DFT results

melt-quenched amorphous Se49Ge25In20As6
functional: r2SCAN+rVV10
remark: a learned potential made the glass
⟨Z*⟩ of As: -0.43 e
⟨Z*⟩ of Ge: 1.88 e
⟨Z*⟩ of In: 3.06 e
⟨Z*⟩ of Se: -2.16 e

melt-quenched amorphous In2O3-Ga2O3-SnO2-HfO2 (molar ratio 44.5:23.5:20.2:11.8)
functional: r2SCAN+rVV10
remark: a learned potential made the glass
⟨Z*⟩ of Ga: 2.99 e
⟨Z*⟩ of Hf: 4.92 e
⟨Z*⟩ of In: 3.30 e
⟨Z*⟩ of O: -2.14 e
⟨Z*⟩ of Sn: 4.01 e